Simulation summary

Sc₉SbGe₆ (P1) (middle dopant–dopant configuration) was studied in HSE12 (remark: doubtful: it includes the strain energy of another functional's geometry), where its E(pair) − E(isolated defects) equals -0.824 eV.
Pt₁₆Zn₂Si₉ (P1) (short dopant–dopant distance) was studied in HSE (remark: doubtful: it includes the strain energy of another functional's geometry), where its E(pair) − E(isolated defects) equals 0.034 eV.
In4Ga2B2As7N (P1) (close pair) was studied in HSE (remark: doubtful: it includes the strain energy of another functional's geometry), where its E(pair) − E(isolated defects) equals -0.112 eV.
Within MACE-MPA-0 (machine-learned potential), Pd₄Ba₂SbS₇ (Cm) (short dopant–dopant distance) is found to have an E(pair) − E(isolated defects) of -0.674 eV.